[r²SCAN] Fr2AgInF6 [Fm-3m, cubic]: shear modulus = 13.8 GPa, Young's modulus = 37.6 GPa, Poisson ratio = 0.37, density = 6.81 g/cm³, hydrostatic bulk modulus = 47.1 GPa, universal anisotropy index = 0.08
[r²SCAN] SmNi2Ge2 [I4/mmm, tetragonal]: shear modulus = 55.5 GPa, Young's modulus = 145 GPa, Poisson ratio = 0.31, density = 8.41 g/cm³, hydrostatic bulk modulus = 126 GPa, universal anisotropy index = 0.20
[r²SCAN] Ba6Sr21O26 [Fm-3m]: shear modulus = 50 GPa, Young's modulus = 126 GPa
[r2SCAN+rVV10] PtPb3Bi [P42/mnm, tetragonal]: shear modulus = 18.9 GPa, Young's modulus = 50.9 GPa, Poisson ratio = 0.35, density = 12.6 g/cm³, hydrostatic bulk modulus = 56.6 GPa, universal anisotropy index = 0.28
[r²SCAN] LaBC [P212121, orthorhombic]: shear modulus = 49.3 GPa, Young's modulus = 127 GPa, Poisson ratio = 0.29, density = 5.71 g/cm³, hydrostatic bulk modulus = 101 GPa, universal anisotropy index = 0.84
[r²SCAN] Nb4GeC2As [P-6m2, hexagonal]: shear modulus = 116 GPa, Young's modulus = 294 GPa, Poisson ratio = 0.27, density = 7.85 g/cm³, hydrostatic bulk modulus = 210 GPa, universal anisotropy index = 0.67
[r²SCAN] ThOs2B2 [Fddd, orthorhombic]: shear modulus = 63 GPa, Young's modulus = 173 GPa
[r²SCAN] NaCl-type PaN: shear modulus = 101 GPa, Young's modulus = 265 GPa
[r²SCAN] ScCoC2 [P4/nmm, tetragonal]: shear modulus = 115 GPa, Young's modulus = 292 GPa, Poisson ratio = 0.27, density = 5.31 g/cm³, hydrostatic bulk modulus = 216 GPa, universal anisotropy index = 0.60
[r²SCAN] SrLaPd2 [P21/m]: shear modulus = 19.3 GPa, Young's modulus = 51.6 GPa, Poisson ratio = 0.34, density = 6.86 g/cm³, hydrostatic bulk modulus = 52.3 GPa, universal anisotropy index = 0.66
[r²SCAN] LiBeSnPN4 [I-4, tetragonal]: shear modulus = 100 GPa, Young's modulus = 249 GPa
[r²SCAN] Au2SnAs [R-3m]: shear modulus = 20.4 GPa, Young's modulus = 57.0 GPa, Poisson ratio = 0.40, density = 11.5 g/cm³, hydrostatic bulk modulus = 95.1 GPa, universal anisotropy index = 6.7
[r²SCAN] La3IrPt2Sn3 [P-62m, hexagonal]: shear modulus = 49.7 GPa, Young's modulus = 129 GPa, Poisson ratio = 0.30, density = 10.6 g/cm³, hydrostatic bulk modulus = 104 GPa, universal anisotropy index = 0.06
[r2SCAN+U] ZnCoSi2O6 [C2/c, monoclinic]: shear modulus = 58 GPa, Young's modulus = 147 GPa
[r²SCAN] Fe15Rh [Pm-3m, cubic]: shear modulus = 59.7 GPa, Young's modulus = 162 GPa, Poisson ratio = 0.35, density = 8.18 g/cm³, hydrostatic bulk modulus = 183 GPa, universal anisotropy index = 1.2
[r²SCAN] Ti6ZnSb [Pm-3, cubic]: shear modulus = 60.2 GPa, Young's modulus = 154 GPa, Poisson ratio = 0.27, density = 5.79 g/cm³, hydrostatic bulk modulus = 113 GPa, universal anisotropy index = 0.09
[r²SCAN] CaPdAgGe2 [I-4m2]: shear modulus = 31.4 GPa, Young's modulus = 84.0 GPa, Poisson ratio = 0.34, density = 6.81 g/cm³, hydrostatic bulk modulus = 86.3 GPa, universal anisotropy index = 0.34
[r²SCAN] CaTi2O5 [Pmmn]: shear modulus = 47 GPa, Young's modulus = 117 GPa
[r²SCAN] LiPtPb4 [I4/mcm, tetragonal]: shear modulus = 16 GPa, Young's modulus = 43 GPa
[r2SCAN+rVV10] CoNiB [Fmmm, orthorhombic]: shear modulus = 128 GPa, Young's modulus = 331 GPa
[r²SCAN] YZr3N4 [Cmmm]: shear modulus = 160 GPa, Young's modulus = 392 GPa, Poisson ratio = 0.23, density = 6.91 g/cm³, hydrostatic bulk modulus = 239 GPa, universal anisotropy index = 0.13
[r²SCAN] SmRhBi [Pnma, orthorhombic]: shear modulus = 33 GPa, Young's modulus = 90 GPa
[r²SCAN] LaMnFeSi2 [I-4m2, tetragonal]: shear modulus = 72.1 GPa, Young's modulus = 172 GPa, Poisson ratio = 0.19, density = 5.74 g/cm³, hydrostatic bulk modulus = 91.8 GPa, universal anisotropy index = 0.29
[r2SCAN+U] CsCr3O8 [P-3, trigonal]: shear modulus = 21 GPa, Young's modulus = 47 GPa